Calculated properties

orthorhombic SnKCsF$_{4}$ [Pnma, #62] by an optimally tuned hybrid (PBE-based) => tuned short-range Hartree–Fock exchange fraction 43.1 %, WF spread Ω for the orbital used to tune the hybrid 4.76 Å²
monoclinic La$_{2}$O$_{6}$S [C2/c, #15] by an optimally tuned hybrid (PBE-based) => tuned short-range Hartree–Fock exchange fraction 23.9 %, WF spread Ω for the orbital used to tune the hybrid 1.68 Å²
Hf2SnO6 [Cmmm] by an optimally tuned hybrid (PBE-based) => tuned short-range Hartree–Fock exchange fraction 25.4 %, WF spread Ω for the orbital used to tune the hybrid 0.87 Å²
orthorhombic Pt$_{3}$Cs$_{2}$Se$_{4}$ [Fmmm, #69] by an optimally tuned hybrid (PBE-based) => tuned short-range Hartree–Fock exchange fraction 20.2 %, WF spread Ω for the orbital used to tune the hybrid 1.66 Å²